Calculated properties

Within r²SCAN, Zr2Nb2Au (I4/mmm) is found to have a colour CIELAB (L*) of 82, a colour CIELAB (a*) of 0.00, a colour CIELAB (b*) of 5 and a colour CIELAB (C*) of 5.